First-principles data

HSE06 gives triclinic C₂₀H₁₅ClN₂O [#2] a calculated electronic band gap of 2.4 eV.
HSE06 predicts that trigonal TiPtMnO₆ [#163] has a calculated electronic band gap of 2.1 eV.
HLE17 gives α-tetrathiafulvalene (C6H4S4) [P21/c] a calculated electronic band gap of 1.8 eV.
PBEsol gives trigonal HgCdMg₂Te₄ [#156] (-2% biaxial strain in the (0001) plane) a calculated electronic band gap of 0.6 eV.